When CuAu-ordered GaAlN2 is calculated with DFT-r2SCAN (remark: without LO-TO splitting), the ω_max(Γ) is 708 cm⁻¹.

When NbW2Mo (space group Immm, orthorhombic) is calculated with DFT-r2SCAN, the number of 4d electrons per niobium atom in filled states is 4.2, the Nb 4d-band center vs. E_F (occupied states) is -2.53 eV, the number of 5d electrons per tungsten atom in filled states is 4.9, the W 5d-band center vs. E_F (occupied states) is -2.67 eV, the number of 4d electrons per molybdenum atom in filled states is 5.2 and the Mo 4d-band center vs. E_F (occupied states) is -2.57 eV.

We ran DFT-r2SCAN on Cr2P (dichromium phosphide) (space group P-62m, hexagonal) and found that its net magnetization is 0.3 μB per atom.

We ran DFT-r2SCAN on Ba2Rh2Ir3B4 (space group Fmmm, orthorhombic) and found that its density of states at the Fermi level is 0.33 per eV per atom.

When TaCr2/ZnTe (001) is calculated with r2SCAN with HSE06 band edges (remark: this method failed its lab check), the n-type barrier height is 1.33 eV and the p-type barrier height is 0.63 eV.

We ran HSE06 + SOC on electron carriers in HgBeS2 (space group I-42d, tetragonal) and found that its absolute Seebeck coefficient S(T = 600 K) at doping level N = 1e+18 cm⁻³ is -411 uV/K, its absolute Seebeck coefficient S(T = 600 K) at doping level N = 1e+19 cm⁻³ is -221 uV/K and its absolute Seebeck coefficient S(T = 600 K) at doping level N = 1e+20 cm⁻³ is -77 uV/K.

When Y12Ni6Ag (space group Im-3) is calculated with DFT-r2SCAN, the unscreened plasma frequency is 1.24 eV, the rms band velocity at the Fermi level is 1.31 ×10⁵ m/s, the resistivity–mean free path product (ρλ) is 46.9 ×10⁻¹⁶ Ω m² and the transport spin polarization is -8 %.

When a cubic Ni (110)/hexagonal CdS (11-20) junction is calculated with r2SCAN+rVV10 (remark: this method failed a lab check: work of separation), the interfacial work of separation is 1.96 J/m2.

We ran r2SCAN with HSE06 band edges on the point defect Na_Sr in SrNiF6 (space group R-3m, rhombohedral) (at the allowed chemical potentials that minimize its formation energy) (remark: further charges may be stable) and found that its formation energy for E_F in the middle of the band gap is 1.63 eV.

When Ti2NbRu3 (space group Amm2, orthorhombic) is calculated with DFT-PBEsol, the V/N is 15 Å3/atom.

We ran r2SCAN+rVV10 on NpSe3 (space group P21/m) and found that its average Bader volume of Np is 19.5 Å3 and its average Bader volume of Se is 29.6 Å3.

We ran r2SCAN and r2SCAN+rVV10 on anti-La2O3-type Mg3Sb2 and found that its high-frequency dielectric constant is 11.3, its ε_0 − ε_∞ is 14.0, its index of refraction is 3.36, its birefringence Δn is 0.215, its R (below E_g) is 0.293 and its electronic polarizability α_e is 23.9 Å³ per formula unit.